Calculated properties

At the r2SCAN level, the V_{Al}× defect in CuPt-ordered Ga0.5Al0.5As shows a change in total cell magnetization due to one vacancy of 1.86 Bohr magnetons.

According to r2SCAN, the V_{Au}× defect in Au1 La2 Si3 in #69 has a change in total cell magnetization due to one vacancy of 0.00 Bohr magnetons.

According to r2SCAN, the V_{Mg}× defect in Al1 Ir2 Mg1 in #225 has a change in total cell magnetization due to one vacancy of 0.00 Bohr magnetons.

At the r2SCAN level, the V_{O}× defect in Ba1 In3 O12 Ta4 in #166 shows a change in total cell magnetization due to one vacancy of 0.00 Bohr magnetons.

According to r2SCAN+rVV10, a neutral Se vacancy in ThMo6Se6S2 in R-3 has a change in total cell magnetization due to one vacancy of 0.00 Bohr magnetons.

At the r2SCAN level, the V_{Cu}× defect in Al2 Cu1 Ir1 in #67 shows a change in total cell magnetization due to one vacancy of 0.00 Bohr magnetons.

At the r2SCAN level, the V_{N}× defect in Mg3 N6 Sc4 in #166 shows a change in total cell magnetization due to one vacancy of 0.00 Bohr magnetons.

According to r2SCAN, the V_{O}× defect in Ir1 Mg2 Ni1 O6 in #146 has a change in total cell magnetization due to one vacancy of -2 Bohr magnetons.